Compound & Space group & Theory & Remark & Result \\
\hline
PtBaGe & #62 & r2SCAN & - & Ba 5p orbital occupancy per atom 6.0; mean energy of the filled barium 5p states measured from the Fermi level -13.82 eV; Pt 5d orbital occupancy per atom 9.1; mean energy of the filled platinum 5d states measured from the Fermi level -3.38 eV; Ge 4s orbital occupancy per atom 1.7; mean energy of the filled germanium 4s states measured from the Fermi level -8.35 eV \\
C$_{8}$H$_{20}$F$_{6}$N$_{4}$O$_{6}$PRh$_{2}$ & #2 & r2SCAN+rVV10 & - & mean Bader charge on fluorine atoms -0.83 e \\
RbCaCO$_{3}$F & #189 & r2SCAN & - & u$_{rms}$ of Rb along c at 298 K 0.120 Å; rms vibrational amplitude of rubidium in a direction perpendicular to c at 298 K 0.138 Å; u$_{rms}$ of Ca along c at 298 K 0.088 Å; rms vibrational amplitude of calcium in a direction perpendicular to c at 298 K 0.091 Å; u$_{rms}$ of C along c at 298 K 0.127 Å; rms vibrational amplitude of carbon in a direction perpendicular to c at 298 K 0.089 Å \\
Ga$_{0.6875}$Al$_{0.3125}$As–Ge heterointerface, strained to GaAs (110) & - & HSE06 + spin-orbit coupling & this method failed a lab check: barrier for electrons & conduction band offset of the second layer with respect to the first layer -0.217 eV \\
Ga$_{3}$YSrO$_{7}$ & #35 & r2SCAN & - & volume 13.7 Å3/atom \\
hexagonal MoS$_{2}$(0001)/CrVO4-type InVO$_{4}$(010) junction & - & r2SCAN+rVV10 with HSE06 band edges & - & valence band offset of the film with respect to the substrate 3.72 eV; conduction band offset of the film with respect to the substrate 0.516 eV \\
ScHfCoRu & F-43m & r2SCAN & - & volume-normalised absorption cross-section of a small spherical particle in water over 400–700 nm 11 μm²/μm³; volume-normalised absorption cross-section of a small spherical particle in water over 700–1350 nm 5.7 μm²/μm³ \\
hexagonal Ti$_{2}$AlC(0001) on top of monoclinic ZnV$_{2}$O$_{6}$(10$\bar{1}$) & - & r2SCAN+rVV10 & this method failed a lab check: work of separation & interface separation energy 5.50 J/m^2 \\
Ag5CuF8 & I-4 & r2SCAN & - & E_above_hull 23 meV/atom; E$_{coh}$ 3.14 eV atom⁻¹; ρ 6.85 g/cm^3 \\
AgFe$_{2}$Ti$_{3}$ & #123 & PBEsol & - & formation enthalpy -0.30 eV atom⁻¹ \\
Ti$_{5}$Ge$_{3}$O & #193 & r2SCAN & - & mean CLTE (100 K) 5.0 10⁻⁶/K; mean CLTE (200 K) 8.8 10⁻⁶/K; mean CLTE (300 K) 10.1 10⁻⁶/K; mean CLTE (400 K) 10.7 10⁻⁶/K; mean CLTE (500 K) 11.0 10⁻⁶/K; mean CLTE (700 K) 11.3 10⁻⁶/K \\
Ni$_{2}$CoRu$_{3}$ & #47 & PBEsol & - & lowest Γ-point phonon frequency excluding acoustic modes (imaginary reported as negative) 116.1 cm^-1 \\